According to r2SCAN+rVV10, tetragonal CaSnS2F (P4/nmm) has a daylight through a 10 nm film of 79 %, a width of hyperbolic range of 1.42 eV and a mean interband ε2 from 800 to 2500 nm of 0.09.

According to r2SCAN+rVV10, La4TeS3 (P63/mmc) has a daylight through a 10 nm film of 78 %, a width of hyperbolic range of 0.00 eV and a mean interband ε2 from 800 to 2500 nm of 28.